tetragonal ZrSiO in #129 by r2SCAN → crystallographic density D_x 5.66 g/cm3, E_hull (compound itself excluded from the hull) 260 meV/atom, cohesive energy per atom 6.34 eV/atom, electronic DOS g(E_F) 0.18 per eV per atom
orthorhombic Ba2Zr2AsP in #74 by r2SCAN → crystallographic density D_x 4.746 g/cm3, mean nearest-neighbour (NN) spacing 2.943 Å, lattice constant a 6.026 Å, lattice constant b 6.026 Å, cell parameter along the c axis 21.70 Å, ⟨d_NN⟩ (Zr site, 8-fold coordination) 2.891 Å
orthorhombic La4Te3SeCl4 in #42 by r2SCAN+D3(BJ) → crystallographic density D_x 4.464 g/cm3, mean nearest-neighbour (NN) spacing 2.923 Å, lattice constant a 8.927 Å, lattice constant b 12.31 Å, cell parameter along the c axis 15.70 Å, average nearest-neighbor distance around Se (CN = 4) 3.034 Å
monoclinic Ag2GaAlO4 in #13 by r2SCAN → crystallographic density D_x 6.80 g/cm3, E_hull (compound itself excluded from the hull) 4 meV/atom, cohesive energy per atom 4.74 eV/atom
triclinic BaCu3PSe5 in #2 by r2SCAN → crystallographic density D_x 5.28 g/cm3, E_hull (compound itself excluded from the hull) 34 meV/atom, cohesive energy per atom 3.64 eV/atom, electronic DOS g(E_F) 0.30 per eV per atom
monoclinic Ba3Nb32VO56 in #6 by r2SCAN → crystallographic density D_x 6.24 g/cm3, E_hull (compound itself excluded from the hull) 15 meV/atom, cohesive energy per atom 6.81 eV/atom
tetragonal Cs2FeBrF6 in #139, AFM, alternating (001) planes by r2SCAN → crystallographic density D_x 4.296 g/cm3, mean nearest-neighbour (NN) spacing 2.192 Å
monoclinic rubidium tungstate in #12 by r2SCAN → crystallographic density D_x 4.86 g/cm3, E_hull (compound itself excluded from the hull) -122 meV/atom, cohesive energy per atom 5.34 eV/atom
VO2F in P21/c by r2SCAN+U+rVV10 → crystallographic density D_x 3.44 g/cm3, E_hull (compound itself excluded from the hull) 11 meV/atom
melt-quenched amorphous Hf0.31Al0.28Ta0.21Si0.2O1.965 by r2SCAN+rVV10 (remark: a learned potential made the glass) → dens. 6.078 g/cm3, elastic modulus 112.538 GPa, average cation coordination 5.215, mean bond length 1.928 Å, energy of formation ΔE_f -3.259 eV/atom
trigonal ZrHfS3Se in #156 by r2SCAN+rVV10 → crystallographic density D_x 5.284 g/cm3, mean nearest-neighbour (NN) spacing 2.575 Å, lattice constant a 3.682 Å, cell parameter along the c axis 11.90 Å, ⟨d_NN⟩ (Hf site, 6-fold coordination) 2.603 Å
RbNa5P2 in P3m1 by r2SCAN → crystallographic density D_x 2.017 g/cm3, mean nearest-neighbour (NN) spacing 2.948 Å, lattice constant a 4.957 Å, mean first-shell distance at the Na site 3.215 Å